DFT results

Compound  Space group  Theory  Result
CuPdScY  Amm2  PET-OMat-S (machine-learned potential)  volume of the conventional unit cell (8 atoms) 162.4 Å³; volume per atom 20.29 Å³
WScAs<sub>3</sub>  Pbcm  r²SCAN+rVV10  unit cell volume (20 atoms) 364.6 Å³
In<sub>5</sub>AlNi<sub>2</sub>Ru<sub>4</sub>  I4/mmm  MACE-MPA-0 (machine-learned potential)  cell volume 382.9 Å³; number of formula units Z 2
Zn<sub>4</sub>PbSSe<sub>4</sub>  R3m  DFT-PBEsol  unit cell volume (hexagonal axes, Z = 3) 585.7 Å³
MoBiNa<sub>2</sub>F<sub>8</sub>  P2/m  r²SCAN+U  unit-cell volume 161.9 Å³; number of formula units Z 1; volume per atom 13.49 Å³
Sr<sub>3</sub>Ba<sub>3</sub>P<sub>3</sub>ICl<sub>2</sub>  Cm  PET-OMat-S (machine-learned potential)  unit-cell volume 846.2 Å³; number of atoms in the cell 24; volume per atom 35.26 Å³
AlInZr<sub>6</sub>  Pm-3  DFT (r2SCAN)  unit cell volume 175.1 Å³; number of formula units Z 1; volume per atom 21.89 Å³
TiInCu<sub>3</sub>Se<sub>4</sub>  P-43m  SCAN  volume of the unit cell (9 atoms) 215.8 Å³
KI  Cmcm  DFT (LDA)  cell volume V 290.4 Å³; number of formula units Z 4
InTe  P-62c  DFT (r2SCAN)  volume of the conventional unit cell (Z = 28) 2200 Å³; volume per atom 39.29 Å³
Mg<sub>2</sub>Au<sub>2</sub>Ca<sub>3</sub>Sb<sub>4</sub>  P-3m1  DFT-PBEsol  volume of the conventional unit cell 288.0 Å³; number of formula units Z 1
IrLa  Cmcm  DFT-PBEsol  unit cell volume (8 atoms) 184.8 Å³